First-principles data

According to GFN1-xTB (tight binding), SnGe [P63/mmc] (remark: doubtful: it relaxed to a cell whose proportions differ from the given one's by over 8%) has a conventional cell volume of 85.88 Å³ and a number of atoms in the cell of 4.
At the r2SCAN meta-GGA level, rhodium telluride (RhTe₃) [Im3̄, #204] shows a cell volume of 889.0 Å³ and a number of formula units Z of 8.
At the GFN1-xTB (tight binding) level, ZrSSe [Cm] shows a unit-cell volume of 607.7 Å³, a number of formula units Z of 8 and a volume per atom of 25.32 Å³.
At the r2SCAN meta-GGA level, CrNiSi [Cmcm] shows a unit cell volume (Z = 8) of 286.3 Å³.